DFT results

r2SCAN+rVV10 run on NbSn2Bi [P4/nmm] finished: cell volume V (8 atoms) = 221.2 Å³, volume per atom = 27.65 Å³
r²SCAN run on O6SiZr2 [P21/c] finished: cell volume V (36 atoms) = 407.9 Å³, volume per atom = 11.33 Å³
r²SCAN run on C3N6Pu2 [C2/m] finished: cell volume V (22 atoms) = 306.7 Å³
r²SCAN run on half-Heusler GaLiSi finished: cell volume V (12 atoms) = 198.0 Å³, volume per atom = 16.50 Å³
r2SCAN+U run on FeO12P3SrTi [R3c] finished: cell volume V (hexagonal axes, 108 atoms) = 1419 Å³
WC run on CdO6SnZn4 [R3] finished: cell volume V (hexagonal axes) = 471.9 Å³, number of atoms in the cell = 36
PET-OMat-S (machine-learned potential) run on Ca2NNiPt [P4/mmm] finished: cell volume V (Z = 1) = 88.48 Å³
HSE06 run on HgMg3Se5Zn [R3m] finished: cell volume V (hexagonal axes, 30 atoms) = 788.1 Å³
r²SCAN run on B7F12Hf2N7Rb4 [P-3] finished: cell volume V = 985.6 Å³, number of formula units Z = 2
r2SCAN+rVV10 run on C3H3CuN2 [P21/c] finished: cell volume V = 442.4 Å³, number of formula units Z = 4
GGA-PBEsol run on Mg2Ir3Zn3 [Amm2] finished: cell volume V (Z = 2) = 235.5 Å³
PET-MAD-S 1.6 (machine-learned potential) run on Al4AsP3 [P-4m2] finished: cell volume V = 168.8 Å³, number of formula units Z = 1
LDA run on AlC2SnTi4 [P-6m2] finished: cell volume V = 109.5 Å³, number of atoms in the cell = 8, volume per atom = 13.69 Å³
r²SCAN run on FeNiO5P [Pnma] finished: cell volume V (32 atoms) = 343.7 Å³
HSEsol run on Ca3MoO6 [P21/c] finished: cell volume V = 248.6 Å³, number of atoms in the cell = 20
LDA run on body-centered tetragonal carbon finished: cell volume V = 46.56 Å³, number of atoms in the cell = 8, volume per atom = 5.820 Å³
HSE06 run on Ca2Mg2O9Ta2 [P-3c1] finished: cell volume V (Z = 2) = 362.4 Å³, volume per atom = 12.08 Å³
r²SCAN run on CaGePt [P213] finished: cell volume V (12 atoms) = 269.2 Å³
HSEsol run on GeMg12Se16Zn3 [I-43m] finished: cell volume V (Z = 2) = 1629 Å³
r²SCAN run on Ba3CaO8Rh2 [P-3m1] finished: cell volume V = 230.8 Å³, number of atoms in the cell = 14
r2SCAN+rVV10 run on lithium gallium diselenide [Pna21] finished: cell volume V (16 atoms) = 369.0 Å³
rVV10 run on hafnium(IV) sulfide [R-3m] finished: cell volume V (hexagonal axes) = 209.1 Å³, number of formula units Z = 3
r²SCAN run on Co2GaAl [Fm-3m] finished: cell volume V = 184.3 Å³, number of formula units Z = 4
r2SCAN+rVV10 run on CoGa15Bi8P8 [C2] finished: cell volume V (64 atoms) = 1584 Å³
HISS run on Mn2Si2Y [Fmmm] (remark: doubtful) finished: cell volume V = 361.4 Å³, number of atoms in the cell = 20
GGA-PBEsol run on NaRhH3 [Pm-3m] finished: cell volume V (5 atoms) = 42.85 Å³
GGA-PBEsol run on Al2In2P3Sb [Pmm2] finished: cell volume V = 198.3 Å³, number of formula units Z = 1
r²SCAN run on CaMgCuGe2 [I-4m2] finished: cell volume V (10 atoms) = 193.1 Å³
GGA-PBEsol run on MgPbSn [Fmmm] finished: cell volume V (Z = 8) = 616.9 Å³
PET-OMat-S (machine-learned potential) run on Nb5Si [Cmmm] finished: cell volume V = 209.9 Å³, number of formula units Z = 2
LDA run on CuAu-ordered GaInSb2 [P-4m2] finished: cell volume V = 122.9 Å³, number of atoms in the cell = 4
B3LYP run on D019 yttrium trialuminide finished: cell volume V (8 atoms) = 162.0 Å³